[r2SCAN+rVV10 with HSE06 band edges] HfP2S6 (Fdd2), Cl on S's site, site 16b at 0.01 0.27 0.33: ε(1+/1-) − E_v = 1.49 eV, E_c − ε(1+/1-) = 1.76 eV
[GW (G₀W₀@r2SCAN)] C8H9NS (#2): calculated electronic band gap = 4.49 eV
[r2SCAN+rVV10] In31PdSb32 (#215): shear modulus = 16 GPa, Young's modulus = 43 GPa
[r2SCAN+U] Sr16Ti8O31 (P-1): density of states at the Fermi level = 0.016 per eV per atom
[r²SCAN] CoC4N6 (Pnnm): electron m* (∥ c) = 1.7 m₀, b-axis electron effective mass = 3.2 m₀, a-axis electron effective mass = 4.0 m₀
[r²SCAN] OSi2Ti5 (#63): D_calc = 4.61 g/cm^3, decomposition energy (negative if stable) = 67 meV/atom, cohesion energy = 5.66 eV atom⁻¹, N(E_F) = 0.42 per eV per atom
[r2SCAN+rVV10] Ag2CaI6Sr (#148): E_above_hull = 61 meV/atom, cohesion energy = 3.11 eV atom⁻¹, D_calc = 4.63 g/cm^3, formation energy E_f calculated with spin–orbit coupling (SOC) = -1.167 eV atom⁻¹
[r2SCAN+rVV10] CdSn2O5 (C2/c): calculated electronic band gap = 1.38 eV
[r2SCAN+rVV10] Cl6Cs2GaTl (#225): ΔH_f = -1.79 eV atom⁻¹
[r2SCAN with HSE06 band edges] Ca2Ge (Pnma), Li on Ca's site, site 4c at 0.15 0.25 0.58, in the growth that favours it most: defect formation energy at the valence band maximum (q = 0) = 0.45 eV, defect formation energy at the valence band maximum (q = -1) = 0.46 eV
[r²SCAN] Al2LaY6 (#12): single-crystal elastic constant C46 = -0.1 GPa
[HSE06] α-Al2O3 (#167), Ca-vacancy pair (Ca(Al)–V(O)): pair binding energy (positive if bound) for (Ca(Al)–V(O))^•• from Ca(Al)^× + V(O)^•• = 1.59 eV, pair binding energy (positive if bound) for (Ca(Al)–V(O))^• from Ca(Al)′ + V(O)^•• = 2.19 eV, pair binding energy (positive if bound) for (Ca(Al)–V(O))^× from Ca(Al)′ + V(O)^• = 1.64 eV, pair binding energy (positive if bound) for (Ca(Al)–V(O))′ from Ca(Al)′ + V(O)^× = 0.74 eV
[r2SCAN+U] NaBa3MoO6 (C2/c): Mo local moment = 0.53 μ_B
[r2SCAN+rVV10] Cs2H12N6Sn (#147), self-trapped electron polaron (remark: no self-trapped carrier was found): trapping energy E_trap = 0.00 eV
[r2SCAN+rVV10] Rb2ZrBr4F2 (C2/m): d_NN(Zr–F) = 1.98 angstrom, d_NN(Zr–Br) = 2.64 angstrom, d_NN(Rb–F) = 2.97 angstrom
[r²SCAN] SrIrSn2 (Cmcm): ε_2^inter(3 eV) = 12, ε_2^inter(5 eV) = 7.4
[GGA-PBEsol] CrNRu2Zn (#123): ΔH_f = -0.07 eV atom⁻¹
[r²SCAN] ordered Ba0.5Sr0.5Au2 (#191): absorption cross section per unit volume of a small sphere in water from 400 to 700 nm = 22 μm²/μm³, absorption cross section per unit volume of a small sphere in water from 700 to 1350 nm = 13 μm²/μm³
[rev-vdW-DF2] HfS4Se2Ti2 (#8): density of electronic states g(E) within roughly 0.2 eV on either side of the Fermi level = 0.160 states/eV per atom
[r²SCAN] CuGaPdSc (#216): shear modulus = 27.4 GPa, Young's modulus = 76.7 GPa, lateral contraction ratio ν = 0.40, D_calc = 7.73 g/cm^3, bulk modulus = 128 GPa, elastic anisotropy index Aᵁ = 0.87
[TPSS] As2GaIn4Sb3 (#160) (remark: doubtful: it includes the strain energy of another functional's geometry): ΔH_f = -0.11 eV atom⁻¹
[r2SCAN with HSE06 band edges] AlN (Fm-3m), S on N's site: emission linewidth at 300 K for hole capture by the 0 charge state = 0.53 eV
[r²SCAN] Al3Mo2Sr3 (#63) (remark: the magnetic order is undecided): net magnetization = 0.02 μ_B/atom
[r2SCAN+rVV10] tetragonal TiAl (101)/orthorhombic AlInN2 (010) [wurtzite (10-10)] junction (remark: this method failed a lab check: work of separation): ideal work of separation = 2.69 J/m^2
[r2SCAN+rVV10] C24H24MnN6O8S2 (#2): single-crystal elastic constant C45 = -5.1 GPa, single-crystal elastic constant C46 = 1.3 GPa, single-crystal elastic constant C56 = -4.1 GPa
[r²SCAN] CaY2Zn9 (#166): calculated electronic band gap = 0.00 eV
[HSE06 + SOC] BiIrP (#14): thermopower S (undoped, best-conducting direction, 300 K) = 264 μV K⁻¹, thermopower S (undoped, best-conducting direction, 600 K) = 183 μV K⁻¹, thermopower S (undoped, best-conducting direction, 900 K) = 144 μV K⁻¹, Seebeck coeff. (intrinsic, 2nd most conductive direction, 300 K) = -39 μV K⁻¹, Seebeck coeff. (intrinsic, 2nd most conductive direction, 600 K) = -94 μV K⁻¹, Seebeck coeff. (intrinsic, 2nd most conductive direction, 900 K) = -114 μV K⁻¹
[r²SCAN] Ce3ClGa4(110) slab (#140), outermost layer a half-occupied layer of Ce2Cl2, subsurface Ce: vacuum work function = 2.73 eV
[r2SCAN+rVV10] AuSe2Br (Cm): ε_2^inter(3 eV) = 15, ε_2^inter(5 eV) = 4.0
[r2SCAN with HSE06 band edges] ordered Mg0.25Cd0.75O (#47), O vacancy, Wyckoff position 1e (0, 0.5, 0), at the chemical potential limit most favorable to the defect (remark: further charges may be stable): ΔH_f (E_F = E_VBM + E_g/2) = -1.05 eV
[r²SCAN] AgAs2CdLa (#156): CBM effective mass = 0.16 m₀
[r2SCAN+rVV10 shifted to the HSE06 gap] Cs3PaSc3Se8 (#166): real part of the refractive index at 589 nm with the electric field perpendicular to c = 2.45, c-axis refractive index at 589 nm = 2.24